First-principles data

calcium metagermanate (C2/c, no. 15) was studied in r²SCAN, where its VB1–VB2 splitting equals 0.00 eV.

HfZrBr8 (P2) was studied in B3PW91, where its calculated energy band gap equals 4.40 eV.

Valence-band holes in CuSiAsS (R3m, no. 160) was studied in r²SCAN + spin-orbit coupling (remark: The undoped crystal's own electrons and holes change the coefficient by 10 μV/K or more up to 10¹⁹ per cm³ at 600 K and up to 10²⁰ at 900 K, and the second set's often at heavier doping and lower temperature too. Those values, of which some even have their sign reversed, hang on the gap, and on giving electrons and holes the same relaxation time. r2SCAN usually makes a gap too narrow. HSE06 gives these bands a gap of 0.99 eV), where its absolute Seebeck coefficient S(T = 300 K) at doping level N = 1e+18 cm⁻³ equals 533 uV/K, its absolute Seebeck coefficient S(T = 300 K) at doping level N = 1e+19 cm⁻³ equals 338 uV/K, its absolute Seebeck coefficient S(T = 300 K) at doping level N = 1e+20 cm⁻³ equals 155 uV/K and its absolute Seebeck coefficient S(T = 300 K) at doping level N = 1e+21 cm⁻³ equals 41 uV/K.

Pd3Ni4 (Imm2, no. 44) (ferromagnetic) was studied in HSE, where its net magnetization equals 0.68 Bohr magnetons per atom.

Within r²SCAN, platinum tetrafluoride (Fdd2, no. 43) (temperature: 600 K) is found to have a lattice component of thermal conductivity (κl) of 1.9 W/(m K), an isotopically pure lattice thermal conductivity of 1.9 W/(m K), a lattice thermal conductivity κL for 100 nm grains of 1.6 W/(m K), a lattice thermal diffusivity of 0.62 mm²/s, a CV/V of 3.05 MJ/(m³ K) and a specific-heat-weighted anharmonic phonon linewidth in percent of frequency of 5.9.

CaSn2S3 (P-3m1, no. 164) was studied in r²SCAN, where its calculated minimum direct energy gap equals 0.68 eV and its calculated Eg (with SOC) equals 0.63 eV.

Within r²SCAN, static, by perturbation theory, Nb3TeI3Cl4 (P3m1) is found to have a maximum static SHG coefficient for parallel polarizations of 408.96 pm/V and a static Kurtz–Perry effective NLO coefficient dKP of 168.69 pm/V.

Ca3NF3 (Pm-3m, no. 221) was studied in GGA-PBEsol, where its E_form equals -2.89 eV/atom.

Within r²SCAN, In on Hf's site in amorphous La2Hf2O7 (mean over sites) (remark: the same calculation in HSE06 failed its lab check; a learned potential made the glass) is found to have an E(0/-1) - E_VBM of 0.26 eV, an E(-1/-2) - E_VBM of 4.02 eV, an E(-2/-3) - E_VBM of 2.96 eV and an E(-1/-3) - E_VBM of 3.49 eV.

Within r²SCAN+rVV10, CaAg2PbCl8 (P2/m) is found to have a local magnetic moment on Ag of 0.11 Bohr magnetons.

Within r²SCAN+rVV10, Pb4SiC3 (P-6m2) is found to have a density of 8.092 g/cm³, a mean distance to the closest neighbouring atom of 2.384 angstrom, a lattice parameter a of 4.071 angstrom, a unit-cell edge length c of 12.76 angstrom and a Pb-site bond length averaged over the 3 nearest neighbours of 2.384 angstrom.

Tl2RuBr2F4 (P-1, no. 2) was studied in HSE, where its calculated energy band gap equals 1.70 eV.